At the r²SCAN+U level, KUPuCl₆ (potassium uranium plutonium chloride) [P3̄1c] shows an energy above hull of 63 meV/atom and a density of 3.95 g/cm³.
According to r²SCAN, the (010) surface of Sn5O2(PO4)2 [P-1] (ending in O over O and 2 Sn, from the bulk band edges) has a surface electron affinity of 3.24 eV.
According to GGA-PBEsol, the Mo-Co-Ni compound MoCo₂Ni [I4̄m2] has a theoretical band gap of 0.00 eV.
At the r²SCAN level, Mg₅Pd₁₀Si₁₆ (magnesium palladium silicide) [F4̄3m] shows a rms displacement along one axis at 0 K (Mg) of 0.063 Å, a rms displacement along one axis at 0 K (Pd) of 0.036 Å and a rms displacement along one axis at 0 K (Si) of 0.049 Å.
At the r²SCAN+rVV10 level, Mg₄CdSe₅ (magnesium cadmium selenide) [P3m1] (at 300 K) shows a frequency below which heat is carried in 100 nm grains (50%) of 67 cm-1 and a frequency below which heat is carried in 100 nm grains (90%) of 111 cm-1.
At the r²SCAN+U level, SrMn3O6 [Cc] shows a shear modulus of 49.3 GPa, a Young's modulus of 128 GPa, a Poisson ratio of 0.30, a density of 4.74 g/cm³, a hydrostatic bulk modulus of 95.8 GPa and a universal anisotropy index of 1.3.
According to r²SCAN, AcGeF7 [P21/m] has an energy above hull of 0.0 meV/atom, a cohesive energy of 5.03 eV/atom, a density of 5.25 g/cm³ and a formation energy with spin-orbit coupling of -3.520 eV/atom.
According to r²SCAN+rVV10, Na3PuSb2Te6 [C2/m] has a field gradient Vzz (Sb) of -1.40 ×10²¹ V/m², a field gradient's asymmetry (Sb) of 0.32, a quadrupole coupling size (Sb) of 18.4 MHz and a highest NQR line (Sb) of 5.42 MHz.
According to HSE, an indium-on-titanium substitution in TiO₂ glass (mean over sites) (remark: this method failed its lab check; a learned potential made the glass) has a transition level above valence band (0/-1) of 1.20 eV and a transition level below conduction band (0/-1) of 3.04 eV.
At the PET-OMat-S (machine-learned potential) level, Mg₃CdTe₄ (magnesium cadmium telluride) [P4̄3m] (at 2 GPa) shows a mean lattice thermal conductivity at 300 K of 4.424 W/(m K) and a mean lattice thermal conductivity at 300 K with a single isotope of each element of 4.508 W/(m K).
At the r²SCAN+U level, Ca₃NiMnO₆ (calcium nickel manganese oxide) [R3̄c] shows a volume of 11.5 Å³/atom.
At the r²SCAN level, the La-Pt-Sn compound La₂PtSn₄ [Amm2] shows an elastic constant (C11) of 124 GPa, an elastic constant (C12) of 36.2 GPa, an elastic constant (C13) of 53.5 GPa, an elastic constant (C22) of 110 GPa, an elastic constant (C23) of 53.3 GPa and an elastic constant (C33) of 88.7 GPa.
According to GGA-PBEsol, the Hf-Mo-Cu compound Hf₆MoCu [Pmmm] has a bulk modulus of 124 GPa.
According to r²SCAN with spin–orbit coupling, C₁₀H₉ClN₂O₆ [P1̄] has a valence spin splitting of 0.00 meV, a valence spin splitting coefficient α of 0.00 eV Å, a conduction spin splitting of 0.00 meV and a conduction spin splitting coefficient α of 0.00 eV Å.
According to HSE, a (110)-oriented surface of CrMnRuSb (chromium manganese ruthenium antimonide) [F4̄3m] (6.5 Å film) has a density of states within about 0.2 eV of the Fermi level of 0.240 states/eV per atom, a spin polarisation near the Fermi level of 76.05 % and a largest spin moment on one atom of 4.408 μB.
According to GGA-PBEsol, In4Se3 [R-3m] has a density of states within about 0.2 eV of the Fermi level of 0.422 states/eV per atom.
According to HSE, the complex formed by a silver-on-zinc substitution and a sodium-on-zinc substitution in wurtzite ZnO [P6₃mc] (remark: a level of Na_Zn may be missing) has a binding energy (positive if they attract) (Fermi level at the valence band's top) of 0.58 eV, a binding energy (positive if they attract) (Fermi level at mid-gap) of 0.08 eV, a binding energy (positive if they attract) (Fermi level at the conduction band's bottom) of -0.49 eV and a binding energy (positive if they attract) (between neutral defects) of 0.86 eV.
At the HSE level, C₅H₇BrO₂ [P2₁2₁2₁] shows a theoretical band gap of 5.28 eV.
According to r²SCAN with spin–orbit coupling, electrons in the conduction band of Ba₃CrN₃ (barium chromium nitride) [P6₃/m] (remark: The undoped crystal's own electrons and holes change the coefficient by 10 μV/K or more up to 10²⁰ per cm³ at 300 K, up to 10²¹ at 600 K and up to 10²¹ at 900 K, and the second set's often at heavier doping and lower temperature too. Those values hang on the overlap, and on giving electrons and holes the same relaxation time. r2SCAN can close a real gap. HSE06 gives these bands no gap) has a Seebeck coefficient at 600 K (doping 1e+18 per cm³) of -21 μV/K, a Seebeck coefficient at 600 K (doping 1e+19 per cm³) of -21 μV/K, a Seebeck coefficient at 600 K (doping 1e+20 per cm³) of -21 μV/K and a Seebeck coefficient at 600 K (doping 1e+21 per cm³) of -6 μV/K.
At the r²SCAN+U level, SrMg₂VF₈ (strontium magnesium vanadium fluoride) [Cmmm] shows a mean Bader charge (Sr) of 1.70 e, a mean Bader charge (Mg) of 1.80 e, a mean Bader charge (V) of 1.63 e and a mean Bader charge (F) of -0.87 e.
According to HSE06 with spin-orbit coupling where it matters, at 300 K, chalcopyrite CuGaTe₂ [I4̄2d] has a density-of-states mass of the electrons in HSE06 of 0.13 mₑ.
According to HSE, Cs2LiInF6 [P-3m1] (+1.5% shear strain between [11-20] and [0001]) has a lowest optical phonon at the zone centre (negative if imaginary) of 38.86 cm⁻¹.
At the r²SCAN level, the (10-11) surface of D019 WCo3 [P63/mmc] shows a surface energy of 3.15 J/m2.
According to r²SCAN+rVV10, Y₃Te₂Se₂ [C2/m] has a states at the Fermi level per eV per atom of its element (Y 4d) of 0.54, a states at the Fermi level per eV per atom of its element (Te 5s) of 0.001, a states at the Fermi level per eV per atom of its element (Te 5p) of 0.061 and a states at the Fermi level per eV per atom of its element (Se 4p) of 0.045.